{"formula": "Ti₂Fe₂Ir₂ZnAl", "sg": "#115", "xc": "r²SCAN", "remark": "metallic, and in good metals electrons carry most of the heat", "K/G": 2.10, "longitudinal sound velocity [km/s]": 5.43, "transverse acoustic velocity [km/s]": 2.93, "average acoustic velocity [km/s]": 3.27, "Debye temperature (ΘD) [K]": 410, "minimum lattice contribution to the thermal conductivity [W m-1 K-1]": 1.1}
{"formula": "Li₂MoO₄ (dilithium molybdate)", "sg": "#148", "xc": "r²SCAN", "K/G": 2.58, "longitudinal sound velocity [km/s]": 4.82, "transverse acoustic velocity [km/s]": 2.44, "average acoustic velocity [km/s]": 2.73, "Debye temperature (ΘD) [K]": 342, "minimum lattice contribution to the thermal conductivity [W m-1 K-1]": 0.95}
{"formula": "CaLa₃Al₈", "sg": "#160", "xc": "r²SCAN", "remark": "metallic, and in good metals electrons carry most of the heat", "K/G": 1.45, "longitudinal sound velocity [km/s]": 5.54, "transverse acoustic velocity [km/s]": 3.32, "average acoustic velocity [km/s]": 3.67, "Debye temperature (ΘD) [K]": 390, "minimum lattice contribution to the thermal conductivity [W m-1 K-1]": 0.86}
{"formula": "antiperovskite Y₃TlC", "sg": "#221", "xc": "r²SCAN", "remark": "metallic, and in good metals electrons carry most of the heat", "K/G": 1.18, "longitudinal sound velocity [km/s]": 5.12, "transverse acoustic velocity [km/s]": 3.23, "average acoustic velocity [km/s]": 3.55, "Debye temperature (ΘD) [K]": 368, "minimum lattice contribution to the thermal conductivity [W m-1 K-1]": 0.78}
{"formula": "Zr₆CCl₁₄", "sg": "#64", "xc": "r²SCAN", "K/G": 1.45, "longitudinal sound velocity [km/s]": 3.73, "transverse acoustic velocity [km/s]": 2.23, "average acoustic velocity [km/s]": 2.47, "Debye temperature (ΘD) [K]": 252, "minimum lattice contribution to the thermal conductivity [W m-1 K-1]": 0.53}
{"formula": "TaNb2B2", "sg": "P4/mbm", "xc": "r²SCAN", "remark": "metallic, and in good metals electrons carry most of the heat", "K/G": 1.37, "longitudinal sound velocity [km/s]": 7.03, "transverse acoustic velocity [km/s]": 4.28, "average acoustic velocity [km/s]": 4.73, "Debye temperature (ΘD) [K]": 604, "minimum lattice contribution to the thermal conductivity [W m-1 K-1]": 1.6}
{"formula": "YScRuSi2", "sg": "I-4m2", "xc": "r²SCAN", "remark": "metallic, and in good metals electrons carry most of the heat", "K/G": 2.30, "longitudinal sound velocity [km/s]": 6.11, "transverse acoustic velocity [km/s]": 3.20, "average acoustic velocity [km/s]": 3.58, "Debye temperature (ΘD) [K]": 406, "minimum lattice contribution to the thermal conductivity [W m-1 K-1]": 1.0}
{"formula": "CrMnP", "sg": "#189", "xc": "r²SCAN", "remark": "metallic, and in good metals electrons carry most of the heat", "K/G": 1.33, "longitudinal sound velocity [km/s]": 5.31, "transverse acoustic velocity [km/s]": 3.25, "average acoustic velocity [km/s]": 3.59, "Debye temperature (ΘD) [K]": 448, "minimum lattice contribution to the thermal conductivity [W m-1 K-1]": 1.2}
{"formula": "RuSb₂O₆", "sg": "#136", "xc": "r²SCAN", "remark": "metallic, and in good metals electrons carry most of the heat", "K/G": 2.21, "longitudinal sound velocity [km/s]": 6.61, "transverse acoustic velocity [km/s]": 3.51, "average acoustic velocity [km/s]": 3.93, "Debye temperature (ΘD) [K]": 516, "minimum lattice contribution to the thermal conductivity [W m-1 K-1]": 1.5}
{"formula": "PbICl (lead chloride iodide)", "sg": "#62", "xc": "r²SCAN+rVV10", "K/G": 2.08, "longitudinal sound velocity [km/s]": 2.46, "transverse acoustic velocity [km/s]": 1.33, "average acoustic velocity [km/s]": 1.49, "Debye temperature (ΘD) [K]": 142, "minimum lattice contribution to the thermal conductivity [W m-1 K-1]": 0.29}
{"formula": "SbSiTe3", "sg": "R-3", "xc": "r²SCAN+rVV10", "K/G": 1.76, "longitudinal sound velocity [km/s]": 2.82, "transverse acoustic velocity [km/s]": 1.60, "average acoustic velocity [km/s]": 1.78, "Debye temperature (ΘD) [K]": 167, "minimum lattice contribution to the thermal conductivity [W m-1 K-1]": 0.33}
{"formula": "CsThS₂F", "sg": "#11", "xc": "r²SCAN+rVV10", "K/G": 2.86, "longitudinal sound velocity [km/s]": 2.93, "transverse acoustic velocity [km/s]": 1.43, "average acoustic velocity [km/s]": 1.61, "Debye temperature (ΘD) [K]": 152, "minimum lattice contribution to the thermal conductivity [W m-1 K-1]": 0.33}
{"formula": "CaFe₂AsN", "sg": "#63", "xc": "r²SCAN", "remark": "metallic, and in good metals electrons carry most of the heat", "K/G": 1.51, "longitudinal sound velocity [km/s]": 6.00, "transverse acoustic velocity [km/s]": 3.56, "average acoustic velocity [km/s]": 3.94, "Debye temperature (ΘD) [K]": 483, "minimum lattice contribution to the thermal conductivity [W m-1 K-1]": 1.2}
{"formula": "Sn₂P", "sg": "#63", "xc": "r²SCAN", "remark": "metallic, and in good metals electrons carry most of the heat", "K/G": 1.76, "longitudinal sound velocity [km/s]": 4.05, "transverse acoustic velocity [km/s]": 2.30, "average acoustic velocity [km/s]": 2.56, "Debye temperature (ΘD) [K]": 263, "minimum lattice contribution to the thermal conductivity [W m-1 K-1]": 0.58}
{"formula": "Ba2CuZnO4", "sg": "P4/mmm", "xc": "r²SCAN", "K/G": 2.81, "longitudinal sound velocity [km/s]": 4.43, "transverse acoustic velocity [km/s]": 2.18, "average acoustic velocity [km/s]": 2.44, "Debye temperature (ΘD) [K]": 280, "minimum lattice contribution to the thermal conductivity [W m-1 K-1]": 0.73}
{"formula": "FeNi₆Rh", "sg": "#187", "xc": "r²SCAN", "remark": "metallic, and in good metals electrons carry most of the heat", "K/G": 2.57, "longitudinal sound velocity [km/s]": 5.90, "transverse acoustic velocity [km/s]": 2.98, "average acoustic velocity [km/s]": 3.35, "Debye temperature (ΘD) [K]": 445, "minimum lattice contribution to the thermal conductivity [W m-1 K-1]": 1.3}